Simulation summary

[HSE] monoclinic Li2Zn2AsP in Cm: avg. distance from As to its 7 NNs = 2.571 Å, avg. distance from P to its 7 NNs = 2.509 Å